Task: estimate the r²SCAN result for orthorhombic titanium diselenide (TiSe₂) [No. 60].
Answer: unit-cell volume 265.4 Å³ and number of formula units Z 4